Computed values

Task: estimate the an optimally tuned hybrid (PBE-based, with a spin-orbit correction) result for GeRhS3SeTl (R-3, rhombohedral).
Answer: calculated excess of the least direct gap over the band gap, by the optimally tuned hybrid 0.17 eV